First-principles data

When ZnGeTeO6 in P-31c, no. 163 is calculated with r²SCAN, the CBM effective mass is 0.29 m0.